Simulation summary

orthorhombic ZnZr$_2$As (space group #38) by DFT-r2SCAN -> volume of the conventional unit cell (8 atoms) 148.8 Å³
trigonal Zn$_2$HgMgO$_4$ (space group #156) by DFT-PBEsol -> volume of the conventional unit cell (8 atoms) 103.8 Å³
tetragonal In$_2$CuLiTe$_4$ (space group #82) by r2SCAN+rVV10 -> volume of the conventional unit cell (16 atoms) 497.1 Å³
Pb2GeSi (space group R3m) by revPBE -> volume of the conventional unit cell (hexagonal axes, 12 atoms) 401.0 Å³
tetragonal In$_6$ZrHf (space group #129) by DFT-PBEsol -> volume of the conventional unit cell 345.9 Å³, number of atoms in the cell 16
In$_{2}$GaAlN$_{4}$ (space group Cm) by GFN1-xTB (tight binding) -> volume of the conventional unit cell 236.7 Å³, number of atoms in the cell 16
Sn3Nb3C4Ge2 (space group P3m1) by rev-vdW-DF2 -> volume of the conventional unit cell 223.0 Å³, number of formula units Z 1
trigonal RhLiS$_2$ (space group #164) by DFT-r2SCAN -> volume of the conventional unit cell (4 atoms) 62.84 Å³
tetragonal Zn$_4$Zr$_5$Sc (space group #123) by DFT-PBEsol -> volume of the conventional unit cell 188.5 Å³, number of atoms in the cell 10
tetragonal Cu$_2$CaGeS$_4$ (space group #121) by PBEsol+D3(BJ) -> volume of the conventional unit cell (16 atoms) 304.4 Å³
cubic Mg$_2$Ca$_6$O (space group #225) by DFT (LDA) -> volume of the conventional unit cell 994.1 Å³, number of atoms in the cell 36, volume per atom 27.61 Å³
monoclinic SnTiZn$_2$O$_6$ (space group #12) by RPBE+U -> volume of the conventional unit cell 260.3 Å³, number of atoms in the cell 20